Calculated properties

r2SCAN run on rock-salt BaO, at 2 GPa finished: relative permittivity ε_r (electronic contribution, averaged over directions) = 3.901, static refractive index n(0) averaged over directions = 1.975, signed birefringence (n_ε − n_ω) = 0.000; vs experiment: BaO (Fm-3m) at ambient pressure: electronic permittivity = 4 (298 K); BaO (rock-salt, Fm-3m) at ambient pressure: refractive index = 1.98 (at 589 nm)
PBEsol run on CsRbLiSb (P2_1/m) (remark: doubtful) finished: relative permittivity ε_r (electronic contribution, averaged over directions) = 6.600, static refractive index n(0) averaged over directions = 2.569
r2SCAN run on LiMgH3 (R3c) finished: relative permittivity ε_r (electronic contribution, averaged over directions) = 3.605, static refractive index n(0) averaged over directions = 1.899, signed birefringence (n_ε − n_ω) = 0.011
SG4 run on Na2Li2BaP2 (R-3m) (remark: doubtful) finished: relative permittivity ε_r (electronic contribution, averaged over directions) = 8.358, static refractive index n(0) averaged over directions = 2.891
PBEsol run on Sr2CdO3 (I4/mmm), at 4 GPa finished: relative permittivity ε_r (electronic contribution, averaged over directions) = 4.770, static refractive index n(0) averaged over directions = 2.184
SOGGA11 run on NaLaTiO4 (P4/nmm) finished: relative permittivity ε_r (electronic contribution, averaged over directions) = 4.469, static refractive index n(0) averaged over directions = 2.114, signed birefringence (n_ε − n_ω) = -0.172
PBEsol run on BeInAlTeSe3 (P1) (remark: doubtful) finished: relative permittivity ε_r (electronic contribution, averaged over directions) = 7.763, static refractive index n(0) averaged over directions = 2.786
PBEsol run on Ca2Mg4Te5S (C2/m) (remark: doubtful) finished: relative permittivity ε_r (electronic contribution, averaged over directions) = 7.757, static refractive index n(0) averaged over directions = 2.785
PBEsol run on Al2Ag2Se3S (Cm), at 2 GPa (remark: doubtful) finished: relative permittivity ε_r (electronic contribution, averaged over directions) = 9.690, static refractive index n(0) averaged over directions = 3.113
PBEsol run on Be2Hg2ZnS5 (I-4m2), -3.6% uniaxial strain along [110], other dimensions held (remark: doubtful) finished: relative permittivity ε_r (electronic contribution, averaged over directions) = 7.436, static refractive index n(0) averaged over directions = 2.727
PBEsol run on ordered Mg0.4Cd0.6Te (I-4m2), +2.4% uniaxial strain along [100] (remark: doubtful) finished: relative permittivity ε_r (electronic contribution, averaged over directions) = 7.345, static refractive index n(0) averaged over directions = 2.710
PBEsol run on Rb2K2CdSb2 (R-3m) (remark: doubtful) finished: relative permittivity ε_r (electronic contribution, averaged over directions) = 5.605, Tr(κ_L)/3 at 300 K = 0.649 W/m-K, lattice thermal conductivity perpendicular to the c axis at 300 K = 0.692 W/m-K, lattice thermal conductivity κ_L along c at 300 K = 0.563 W/m-K, orientation-averaged phonon thermal conductivity at 300 K for isotopically pure material = 0.650 W/m-K, static refractive index n(0) averaged over directions = 2.368
PBEsol run on HgGaAlTe3Se (P1) (remark: doubtful) finished: relative permittivity ε_r (electronic contribution, averaged over directions) = 10.18, static refractive index n(0) averaged over directions = 3.191
r2SCAN+D3(BJ)-ATM run on HfTiGe2O8 (I-4) finished: relative permittivity ε_r (electronic contribution, averaged over directions) = 5.166, static refractive index n(0) averaged over directions = 2.273, signed birefringence (n_ε − n_ω) = -0.092